DFT results

With r2SCAN, we obtain for intermetallic AgAuIn2 (space group Amm2, No. 38) a lightness in the CIE L*a*b* color space of 92, a color coordinate a* of 0.00, a CIELAB b* of 0.00 and a chroma (C*ab) of 0.00.